Simulation summary

formula & space group & system & method & result & experimental value \\
\hline
Y2Pd2Al & Immm, orthorhombic & - & r2SCAN meta-GGA & volume 20.9 Å³/atom & - \\
C4H4Li2O6 & C222_1, orthorhombic & at T = 300 K & r2SCAN+rVV10 & lattice thermal conductivity within one 100 nm grain (b) 2.6 W/(m K) & - \\
KVBr6 & F-43m, cubic & - & evGW@r2SCAN & computed smallest direct gap 3.111 eV; median energy of the optical transitions 5.775 eV & - \\
rhombohedral Al4C3 & R-3m, rhombohedral & - & r2SCAN meta-GGA & shear modulus 124 GPa; Young's modulus 300 GPa; Poisson ratio 0.21; density 2.98 g/cm³; hydrostatic bulk modulus 171 GPa; universal anisotropy index 0.20 & density 2.99 g/cm³ (hexagonal), bulk modulus 233 GPa \\